DFT results

r2SCAN run on CaZn2Ti2O7 (space group Imm2) finished: stiffness matrix element C11 = 173 GPa, stiffness matrix element C12 = 106 GPa, stiffness matrix element C13 = 79.2 GPa, stiffness matrix element C22 = 179 GPa, stiffness matrix element C23 = 92.7 GPa, stiffness matrix element C33 = 145 GPa
r2SCAN run on Sc6Ni5Ir (space group Cmmm, orthorhombic) finished: stiffness matrix element C11 = 197 GPa, stiffness matrix element C12 = 83.5 GPa, stiffness matrix element C13 = 97.1 GPa, stiffness matrix element C22 = 195 GPa, stiffness matrix element C23 = 96.8 GPa, stiffness matrix element C33 = 180 GPa
r2SCAN run on Mo2Ir2PtB5 (space group Imm2) finished: stiffness matrix element C44 = 145 GPa, stiffness matrix element C55 = 153 GPa, stiffness matrix element C66 = 153 GPa
r2SCAN run on ScV3Ru4 (space group P4/mmm, tetragonal) finished: stiffness matrix element C11 = 338 GPa, stiffness matrix element C12 = 187 GPa, stiffness matrix element C13 = 147 GPa, stiffness matrix element C33 = 290 GPa, stiffness matrix element C44 = 83.3 GPa, stiffness matrix element C66 = 120 GPa
r2SCAN run on Ta4Pd (space group Fmmm, orthorhombic) finished: stiffness matrix element C11 = 244 GPa, stiffness matrix element C12 = 182 GPa, stiffness matrix element C13 = 182 GPa, stiffness matrix element C22 = 267 GPa, stiffness matrix element C23 = 151 GPa, stiffness matrix element C33 = 315 GPa
r2SCAN run on Bi3HfNbO9 (space group P2_1, monoclinic) finished: stiffness matrix element C44 = 49.9 GPa, stiffness matrix element C55 = 60.2 GPa, stiffness matrix element C66 = 68.2 GPa, stiffness matrix element C15 = -2.2 GPa, stiffness matrix element C25 = 0.0 GPa, stiffness matrix element C35 = -5.3 GPa
r2SCAN run on Y2Ni4AlSi3 (space group P-4m2, tetragonal) finished: stiffness matrix element C11 = 245 GPa, stiffness matrix element C12 = 69.1 GPa, stiffness matrix element C13 = 113 GPa, stiffness matrix element C33 = 213 GPa, stiffness matrix element C44 = 85.1 GPa, stiffness matrix element C66 = 57.8 GPa
r2SCAN run on CsYMo2O8 (space group P2/c, monoclinic) finished: stiffness matrix element C46 = 3.9 GPa
r2SCAN run on MgPt2AuO6 (space group Cmmm, orthorhombic) finished: stiffness matrix element C44 = 17.1 GPa, stiffness matrix element C55 = 60.5 GPa, stiffness matrix element C66 = 87.5 GPa
r2SCAN run on LaPtO3 (space group Pbcm) finished: stiffness matrix element C44 = 47.3 GPa, stiffness matrix element C55 = 44.0 GPa, stiffness matrix element C66 = 36.5 GPa
r2SCAN run on Ru2InP (space group Pmmn) finished: stiffness matrix element C44 = 72.1 GPa, stiffness matrix element C55 = 47.1 GPa, stiffness matrix element C66 = 87.0 GPa
r²SCAN+rVV10 run on C10H18CdO9 (space group C2/c) finished: stiffness matrix element C44 = 11.6 GPa, stiffness matrix element C55 = 8.1 GPa, stiffness matrix element C66 = 4.5 GPa, stiffness matrix element C15 = -4.1 GPa, stiffness matrix element C25 = -2.2 GPa, stiffness matrix element C35 = -3.3 GPa